Computed values

Q: What does GFN1-xTB (tight binding) give for Pb₅ZnTe₆ in C2/m?
A: The cell volume V (24 atoms) is 709.9 Å³.

Task: estimate the MACE-MPA-0 (machine-learned potential) result for Li₂PdAl in F-43m.
Answer: cell volume V (16 atoms) 226.3 Å³

Q: What does r²SCAN give for AcNiO3 in Pm-3m?
A: The cell volume V (Z = 1) is 59.00 Å³.

Task: estimate the r²SCAN+U result for Lu₂MgNiO₆ in P2₁/c.
Answer: cell volume V 207.0 Å³ and number of atoms in the cell 20

Q: What does rVV10 give for Sn₄Se₃S₃ in P2/m?
A: The cell volume V is 255.9 Å³ and the number of formula units Z is 1.

Task: estimate the r²SCANh result for CuMg23Cd7GaO32 in P1.
Answer: cell volume V 810.2 Å³ and number of atoms in the cell 64

Task: estimate the r²SCAN result for La2Zn5Pb in Cmcm.
Answer: cell volume V 702.1 Å³, number of formula units Z 4 and volume per atom 21.94 Å³

Task: estimate the r²SCAN result for CsScTe₂ in C2/c.
Answer: cell volume V (Z = 4) 741.8 Å³ and volume per atom 46.36 Å³

Q: What does r²SCAN give for Rb₂AgPS₄ in P-1?
A: The cell volume V is 442.9 Å³ and the number of atoms in the cell is 16.

Task: estimate the PBEsol result for InBP2 in R3m.
Answer: cell volume V (hexagonal axes) 214.4 Å³ and number of formula units Z 3

Task: estimate the PBEsol result for ZrVC₂ in P4/mmm.
Answer: cell volume V (Z = 1) 43.24 Å³

Q: What does HSE06 give for AgBi₃Te₄ in I4/mmm?
A: The cell volume V is 505.4 Å³ and the number of atoms in the cell is 16.

Q: What does PBEsol give for CuSn in P6/mmm?
A: The cell volume V (Z = 3) is 112.5 Å³ and the volume per atom is 18.76 Å³.

Task: estimate the r²SCAN result for Sc₂MoS in R-3m.
Answer: cell volume V (hexagonal axes, Z = 3) 224.3 Å³ and volume per atom 18.69 Å³

Q: What does HSE06 give for VRu₂Zn in P4/mmm?
A: The cell volume V (Z = 1) is 52.88 Å³.

Task: estimate the PBE+D3(BJ) result for In2SeS in P-6m2.
Answer: cell volume V 221.3 Å³, number of formula units Z 2 and volume per atom 27.66 Å³